r2SCAN predicts that trigonal Ag$_3$Hg$_2$In (space group P-3m1, #164) has a unit-cell volume of 482.6 Å³ and a number of atoms in the cell of 24. PBEsol gives wurtzite Si$_{0.5}$Ge$_{0.5}$ a unit cell volume (4 atoms) of 84.89 Å³.